Computed values

Task: estimate the r2SCAN+rVV10 result for La5Ge2Sb2 (#64).
Answer: mean atoms-in-molecules (AIM) basin volume for La 25.2 Å^3, mean atoms-in-molecules (AIM) basin volume for Ge 33.4 Å^3 and mean atoms-in-molecules (AIM) basin volume for Sb 43.6 Å^3

Q: What does r²SCAN give for ordered Mg0.5Zn0.5Au (#123)?
A: The principal EFG component V_zz at the Mg site is 0.13 ×10²¹ V/m², the Mg-site field-gradient asymmetry parameter is 0.00, the size of the Mg NMR quadrupolar coupling C_Q is 0.602 MHz, the frequency of the uppermost Mg NQR line is 0.181 MHz, the principal EFG component V_zz at the Zn site is -0.48 ×10²¹ V/m² and the Zn-site field-gradient asymmetry parameter is 0.00.

Task: estimate the r2SCAN+U and HSE06 result for Sr3Fe2O4Cl2 (#139).
Answer: optical dielectric constant 3.93, lattice contribution to the permittivity ε_latt 8.55, refr. index 1.98, optical anisotropy Δn 0.054, normal-incidence reflectance below the band gap 0.109 and α_e 21.6 Å³ per formula unit

Q: What does r2SCAN with HSE06 band edges give for Mg on La's site in orthorhombic LaInO3 (Pnma)?
A: The zero-phonon line energy E_ZPL for capture of an electron by the defect with charge 0 is 3.54 eV, the reorganisation energy λ for electron capture by a centre of charge 0 is 1.21 eV, the average phonon energy for electron capture in charge state 0 is 46 meV, the lower bound on the Huang–Rhys factor S for electron capture in charge state 0 is 26.1, the classical electron capture barrier for charge state 0 is 1.12 eV and the vertical emission energy for radiative electron capture by the 0 state is 2.33 eV.

Q: What does r2SCAN shifted to the HSE06 gap give for Sc4N2Se3 (C2/m)?
A: The zero-frequency electronic refractive index is 2.67, the optical dielectric constant is 7.11, the refractive index at 589 nm is 2.90, the birefringence in the long-wavelength limit is 0.087, the birefringence at a wavelength of 589 nm is 0.163 and the direct optical absorption onset E_onset at 1 μm⁻¹ is 2.58 eV.

Task: estimate the r²SCAN result for MnCoIrGa (F-43m).
Answer: average net Bader charge per Mn atom 0.81 e, average net Bader charge per Co atom 0.04 e, average net Bader charge per Ir atom -1.37 e and average net Bader charge per Ga atom 0.52 e

Q: What does r2SCAN+rVV10 give for Sr3In4Pb (Cmcm)?
A: The bulk modulus is 39 GPa.

Q: What does r²SCAN give for Ca2La7 (P-31m)?
A: The N_3d(E_F) of Ca in states/(eV·Ca atom) is 0.51, the N_5d(E_F) of La in states/(eV·La atom) is 0.86 and the N_4f(E_F) of La in states/(eV·La atom) is 0.089.

Task: estimate the r2SCAN+rVV10 shifted to the HSE06 gap result for Cs2Rb3TlCl6 (#12).
Answer: zero-frequency electronic refractive index 1.64, optical dielectric constant 2.69, refractive index at 589 nm 1.67, birefringence in the long-wavelength limit 0.005, birefringence at a wavelength of 589 nm 0.006 and Abbe number 35

Task: estimate the r2SCAN shifted to the HSE06 gap result for BaZrGe2O7 (#5).
Answer: n (λ = 589 nm, E at 15° to c) 1.83, refractive index n_b at 589 nm 1.85 and refractive index n at 24° from [100] (λ = 589 nm) 1.87

Q: What does PBEsol give for HfSnO4 (#47)?
A: The min. optical phonon freq. at Γ (imag. as negative) is 60.51 1/cm, the average lattice thermal conductivity at 300 K is 23.03 W m⁻¹ K⁻¹ and the average lattice thermal conductivity of the isotopically pure crystal at 300 K is 23.46 W m⁻¹ K⁻¹.

Q: What does HSE06 with spin–orbit coupling give for free carriers (electrons) in cubic BaF2?
A: The S at carrier concentration 1e+18 cm⁻³ and T = 300 K is -403 μV K⁻¹, the S at carrier concentration 1e+19 cm⁻³ and T = 300 K is -212 μV K⁻¹ and the S at carrier concentration 1e+20 cm⁻³ and T = 300 K is -68 μV K⁻¹.

Q: What does r2SCAN+rVV10 give for Ba8Ag3Au (#166)?
A: The formation energy is -0.20 eV atom⁻¹.

Q: What does r2SCAN+rVV10 give for SbBr4 (#227)?
A: The majority-minus-minority spin polarisation of the current is 0.00 %, the root-mean-square band velocity at E_F is 3.54 10⁵ m/s, the minimum plasma energy ħω_p over all directions is 2.24 eV, the product of bulk resistivity and electron mean free path is 34.9 10⁻¹⁶ Ω m², the resistivity–mean free path product along the most favorable axis is 34.9 10⁻¹⁶ Ω m² and the ρ_0λ along the worst transport axis is 34.9 10⁻¹⁶ Ω m².

Task: estimate the PET-OMAD-S (machine-learned potential) result for α-Pt2Si (-2.4% equibiaxial strain in (100)).
Answer: min. optical phonon freq. at Γ (imag. as negative) 158.4 1/cm

Task: estimate the r²SCAN result for tetragonal SnP.
Answer: average volume per atom 22.4 Å^3/atom